When RhPaP [P-3m1, no. 164] is calculated with r²SCAN, the conventional cell volume is 110.2 Å³ and the number of formula units Z is 2.
When NbInSr<sub>2</sub>O<sub>6</sub> [P4/mmm, no. 123] is calculated with SevenNet-0 (machine-learned potential), the conventional cell volume (10 atoms) is 142.6 Å³ and the volume per atom is 14.26 Å³.
We ran HISS on MnIn [P4/mmm] (remark: doubtful) and found that its conventional cell volume is 41.15 Å³ and its number of formula units Z is 1.
When ordered Ta<sub>0.25</sub>Nb<sub>0.75</sub>C [Pm-3m, no. 221] is calculated with GGA-PBEsol, the conventional cell volume is 87.98 Å³, the number of atoms in the cell is 8 and the volume per atom is 11.00 Å³.
We ran r²SCAN on NbTaSr<sub>3</sub>O<sub>8</sub> [R3m, no. 160] and found that its conventional cell volume (hexagonal axes, Z = 3) is 615.1 Å³.
When AlCdAsS [R3m, no. 160] is calculated with r²SCAN, the conventional cell volume (hexagonal axes) is 286.2 Å³ and the number of formula units Z is 3.
When AlLiSiGeO<sub>6</sub> [P2, no. 3] is calculated with GGA-PBEsol, the conventional cell volume (Z = 1) is 139.7 Å³.
When CdMgSr<sub>3</sub>Sb<sub>2</sub>Te<sub>2</sub> [R3m, no. 160] is calculated with r2SCAN+rVV10, the conventional cell volume (hexagonal axes, 27 atoms) is 895.3 Å³ and the volume per atom is 33.16 Å³.
We ran SevenNet-0 (machine-learned potential) on Ag<sub>3</sub>InO<sub>2</sub> [R-3m, no. 166] and found that its conventional cell volume (hexagonal axes, Z = 3) is 332.6 Å³.
When A15 tantalum is calculated with OFR2, the conventional cell volume (8 atoms) is 146.0 Å³.
When carbon dioxide-III is calculated with rVV10 (remark: doubtful: two programs disagree under rVV10), the conventional cell volume (Z = 4) is 164.1 Å³.
We ran LDA on paraelectric lithium niobate [R-3c, no. 167] and found that its conventional cell volume (hexagonal axes, 30 atoms) is 309.0 Å³.